DFT-r2SCAN gives tetragonal Zr2NbZn (P4/mmm, tetragonal) a formation energy of -0.1 eV/atom.
DFT-r2SCAN predicts that monoclinic La3CoAl (C2/m, monoclinic) has a formation energy of -0.1 eV/atom.
DFT-r2SCAN predicts that trigonal Hg2CdTe3 (P-3m1, trigonal) has a formation energy of -0.2 eV/atom.
DFT-HSE06 predicts that orthorhombic SrCaMgPSb (Cmc21, orthorhombic) has a formation energy of -1.1 eV/atom.
DFT-r2SCAN predicts that tetragonal CaGeN2 (I-42d, tetragonal) has a formation energy of -0.8 eV/atom.
r²SCAN+U+rVV10 gives orthorhombic FeO(NO3) (Pna21, orthorhombic) a formation energy of -0.8 eV/atom.
DFT-r2SCAN predicts that hexagonal CoAlAm3S7 (P63, hexagonal) has a formation energy of -1.6 eV/atom.
DFT-r2SCAN predicts that trigonal La3MgP2N6 (P-3m1, trigonal) has a formation energy of -1.3 eV/atom.
PET-OMAD-S (machine-learned potential) gives triclinic Ag2SnAsS4 (P1, triclinic) a formation energy of -0.2 eV/atom.
DFT-r2SCAN gives Sc2Ag4In3 (P-3m1) a formation energy of -0.3 eV/atom.
PET-OMat-S (machine-learned potential) predicts that orthorhombic Ca3YLu2Rh6 (Cmmm, orthorhombic) has a formation energy of -0.6 eV/atom.
RPBE gives orthorhombic TmAu3 (Pmmn, orthorhombic) a formation energy of -0.7 eV/atom.